First-principles data

rhombohedral Y2BaK7B15O30 in R32 by r²SCAN -> energy above the hull (EAH) 4 meV per atom, E_coh 6.27 eV/atom, density 2.64 g/cm3
trigonal BiBaIO6 in P312 by r²SCAN -> energy above the hull (EAH) 32 meV per atom, E_coh 3.82 eV/atom, density 6.01 g/cm3, ΔEf with SOC -1.243 eV/atom
La2InN3 in C2/c by r²SCAN -> energy above the hull (EAH) 40 meV per atom, E_coh 5.12 eV/atom, density 6.92 g/cm3
monoclinic BaPoO3 in P2_1/m by r²SCAN -> energy above the hull (EAH) 24 meV per atom, E_coh 4.47 eV/atom, density 6.81 g/cm3, ΔEf with SOC -1.816 eV/atom
orthorhombic tin monoxide in P2_12_12_1 by r²SCAN -> energy above the hull (EAH) 111 meV per atom, E_coh 4.34 eV/atom, density 5.69 g/cm3, ΔEf with SOC -1.279 eV/atom; vs experiment: SnO (P4/nmm): density 6.45 g/cm³ (given as specific gravity), formation enthalpy -68.4 kcal/mol, or -1.48 eV/atom (single crystal, 298 K); SnO (tetragonal, P4/nmm): cohesive energy 4.3188 eV per atom (0 K)
monoclinic CoZn2Cl6 in C2/c by r²SCAN+U+rVV10 -> energy above the hull (EAH) 39 meV per atom, density 3.03 g/cm3
monoclinic Gd6Cs2N2Te7 in C2/m by r²SCAN+rVV10 -> energy above the hull (EAH) 0.0 meV per atom, E_coh 4.93 eV/atom, density 6.26 g/cm3, ΔEf with SOC -1.724 eV/atom
hexagonal SrNaSb in P-62m by r²SCAN+rVV10 -> energy above the hull (EAH) 0.0 meV per atom, E_coh 2.99 eV/atom, density 4.09 g/cm3, ΔEf with SOC -1.029 eV/atom
triclinic NpBi2CeO8 in P-1 by r²SCAN -> energy above the hull (EAH) 75 meV per atom, E_coh 5.41 eV/atom, density 9.09 g/cm3, ΔEf with SOC -2.378 eV/atom
triclinic C14H9Fe2O7PS2 in P-1 by r²SCAN+rVV10 -> energy above the hull (EAH) 326 meV per atom, E_coh 5.21 eV/atom, density 1.93 g/cm3
hexagonal Ca3Si4 in P6_3/m by r²SCAN -> energy above the hull (EAH) 0.0 meV per atom, E_coh 4.09 eV/atom, density 2.47 g/cm3
Bi2CuO4 in I4cm by r²SCAN+U -> energy above the hull (EAH) 91 meV per atom, density 8.33 g/cm3, ΔEf with SOC -1.037 eV/atom; vs experiment: Bi2CuO4 (P4/ncc): density 8.56 g/cm³